Computed values

Crystal; Space group; System; Method; Remark; Result; measured
Ti2RuZn; P4/mmm; +2% uniaxial strain along [001]; PET-OMAD-S (machine-learned potential); -; lowest zone-centre optic mode frequency (negative when imaginary) 134.2 cm-1; -
CrNi₂Pd₆; C2/m, #12; -; DFT-r2SCAN; -; "shortest Cr–Pd bond length 2.58 angstrom; shortest Ni–Pd bond length 2.63 angstrom"; -
BaNi2Sb2; I4/mmm; -; DFT-r2SCAN; -; electronic density of states at the Fermi level N(E_F) 0.54 per eV per atom; -
Zn₃TeSe₂; Cc, #9; Te_Zn, at (0.03, 0.41, 0.02), Wyckoff 4a; r2SCAN+rVV10 with HSE06 band edges; -; "(-2/-1) CTL above the VBM 1.92 eV; (-2/-1) CTL below the CBM 0.36 eV"; -
MoO3; P-421m; -; DFT-PBEsol; -; highest phonon frequency at q = 0 for the cell used in the calculation 999.3 cm-1; -
Mg3SSe2; Cc; Te substituting for S, 1 in 6; MS0; doubtful: it includes the strain energy of another functional's geometry; substitution energy 1.50 eV; -
C₈H₁₄N₄O; P1̄, #2; -; DFT-HSE06; -; theoretical bandgap 4.11 eV; -
C₆H₁₈B₁₀O₂; P1̄, #2; -; r2SCAN+rVV10; -; "elastic modulus c44 6.8 GPa; elastic modulus c55 6.3 GPa; elastic modulus c66 8.4 GPa; elastic modulus c14 0.4 GPa; elastic modulus c15 0.8 GPa; elastic modulus c16 -0.9 GPa"; -
ErGa; Cmcm, #63; -; DFT-r2SCAN; -; "elastic modulus c44 48.9 GPa; elastic modulus c55 78.5 GPa; elastic modulus c66 46.4 GPa"; -
UCu5Sn; P63/mmc; 119Sn Mössbauer spectrum; DFT-r2SCAN; -; "Sn isomer shift relative to CaSnO₃ or SnO₂ 1.51 mm/s; quadrupole splitting ΔE_Q of Sn 0.80 mm/s; main component V_zz of the EFG tensor at Sn -9.68 ×10²¹ V/m²"; -
YCuZnAl₂; I4mm, #107; -; DFT-r2SCAN; -; "modulus of elasticity in shear 57.4 GPa; modulus of elasticity 144 GPa; Poisson's ratio σ 0.25; mass density 5.13 g/cc; bulk modulus 96.0 GPa; elastic anisotropy index Aᵁ 0.30"; -
monoclinic Ga₂S₃; Cc, #9; -; PBE+D3; -; formation energy from the elements -0.70 eV/atom; formation enthalpy = -122.8 kcal/mol (298 K)
Na₃DyTm₂S₆; C2/m, #12; -; DFT-HSE06; 4f levels left out; theoretical smallest valence-to-conduction band separation at the same k-point 3.66 eV; -
ScRu₃Al₂; Cmmm, #65; -; DFT-r2SCAN; -; "position of the reflectivity dip 520 nm; R_min at the reflectivity dip 37 %"; -
Ba₂SnTe₂S₂; P2₁/m, #11; holes; HSE06 + spin-orbit coupling; -; "maximum power factor divided by relaxation time at room temperature 3.2 ×10¹⁰ W/(m K² s); maximum power factor divided by relaxation time at 600 K 8.5 ×10¹⁰ W/(m K² s); maximum power factor divided by relaxation time at 900 K 13 ×10¹⁰ W/(m K² s)"; -
RuIr₃O₈; Immm, #71; -; DFT-r2SCAN; -; "principal plasma energy ratio ħω_p,mid/ħω_p,max 0.92; fraction of incident solar radiation absorbed by a flat surface 59 %; visible light transmittance of a film 10 nm thick 75 %; localized surface plasmon resonance quality factor −ε_1/ε_2 at 633 nm 0.28; optical reflectivity at a wavelength of 633 nm 35 %; absolute reflectance anisotropy between polarizations at 633 nm 25 points"; -